DFT results

compound & space group & functional & result \\
\hline
thallium palladium selenide TlPdSe & C2/m & r2SCAN meta-GGA & unit cell volume 302.2 Å³; number of atoms in the cell 12; volume per atom 25.18 Å³ \\
Cs$_{2}$NaY$_{4}$CuTa$_{8}$O$_{28}$ & C2 & HSE06 hybrid DFT & conventional cell volume 1284 Å³; number of atoms in the cell 88 \\
CGeSi & P$\bar{3}$m1 & GFN1-xTB (tight binding) & cell volume V 101.9 Å³; number of atoms in the cell 6 \\
platinum selenide PtSe & P4$_{2}$/mmc & DFT (PBEsol) & unit cell volume 85.17 Å³; number of formula units Z 2 \\
LaNi2Sb2 & P4/nmm & r2SCAN meta-GGA & unit cell volume 202.9 Å³; number of formula units Z 2 \\
cesium tin fluoride Cs$_{3}$SnF$_{5}$ & Amm2 & r2SCAN meta-GGA & conventional cell volume (Z = 2) 466.9 Å³ \\
Ta2MoCN2 & Amm2, No. 38 & PET-OMat-S (machine-learned potential) & unit-cell volume 137.4 Å³; number of formula units Z 2 \\
copper mercury tin sulfide Cu$_{2}$HgSnS$_{4}$ & I$\bar{4}$ & DFT (PBEsol) & cell volume (16 atoms) 335.5 Å³ \\
CrNb3Se6 & P6322 & DFT (PBE) & cell volume V 404.8 Å³; number of formula units Z 2 \\
GeSi$_{7}$ & R3 & PET-OMat-S (machine-learned potential) & volume of the conventional unit cell (hexagonal axes) 450.8 Å³; number of atoms in the cell 24; volume per atom 18.78 Å³ \\
Ag2HgPbTe4 & I-42m & DFT (PBEsol) & unit cell volume (16 atoms) 538.5 Å³ \\
Sr$_{2}$PtZn intermetallic & R3m & r2SCAN+rVV10 & unit cell volume (hexagonal axes, 12 atoms) 389.8 Å³ \\